Pt2MgCaO6 (R3)
functional: DFT (PBEsol)
lowest optical phonon at the zone centre (negative if imaginary): 170.6 cm⁻¹